{"compound": "Cd₃Tm", "space_group": "Cmcm, orthorhombic", "method": "PBEsol, quasi-harmonic to first order, at constant pressure", "constant-pressure heat capacity at room temperature calculated with PBEsol [J/(mol K)]": 102.4}